First-principles data

Within r2SCAN, Cs₃AsF₇ (space group P4/mbm) is found to have a mean atomic volume of 20.5 A^3/atom.

Zn₁₁Sc₃ (space group Immm) was studied in r2SCAN, where its wavelength of the reflectance dip equals 400 nm and its reflectance at the dip equals 44 %.